Calculated properties

Task: estimate the PET-OMat-S (machine-learned potential) result for substitutional lanthanum on the yttrium site (LaY) (next to 3 As and 3 Bi) in Y6As2SbBi3 (No. 2) (1/18 substitution).
Answer: substitutional energy -0.1 eV

Q: What does DFT (r2SCAN) give for Ti substituting for Fe in LiFeW2O8 (C2/c) (1 in 4) (remark: not the ground state; doubtful: two programs disagree under PBEsol)?
A: The substitutional energy is -4.7 eV.

Task: estimate the DFT (PBEsol) result for substitutional arsenic on the selenium site (AsSe) in ordered PbSe0.5S0.5 (No. 123) (+0.75% biaxial strain in the (001) plane, 1/8 doping).
Answer: substitutional energy 1.5 eV

Q: What does MS-B86bl give for substitutional tellurium on the sulfur site (TeS) in RbTlS (No. 156) (1/9 substitution) (remark: doubtful: it includes the strain energy of another functional's geometry)?
A: The substitutional energy is -0.1 eV.

Task: estimate the DFT (r2SCAN) result for Al substituting for Ni in Zr2Ni2Ag (P4/mbm) (1 in 12).
Answer: substitutional energy 0.3 eV

Task: estimate the vdW-DF3-opt2 result for substitutional antimony on the selenium site (SbSe) (site 3 of 4) in HfZr2TaSe8 (No. 10) (1/16 substitution) (remark: doubtful).
Answer: substitutional energy 1.6 eV

Task: estimate the DFT (r2SCAN) result for Pt substituting for Ir (14-fold site) in RuIr2NiAl4 (P4mm) (1 in 8).
Answer: substitutional energy 0.3 eV

Q: What does MACE-MPA-0 (machine-learned potential) give for substitutional silicon on the indium site (SiIn) in Mg2TiRh4In (No. 123) (1/4 substitution)?
A: The substitutional energy is -0.8 eV.